Computed values

crystal; symmetry; functional; result
beryllium tungstate (BeWO4); F-43m; r2SCAN; "unit-cell volume 476.4 Å³; number of formula units Z 4"
cubic barium titanium oxide; Pm-3m; PBE; "unit cell volume 65.97 Å³; number of formula units Z 1; volume per atom 13.19 Å³"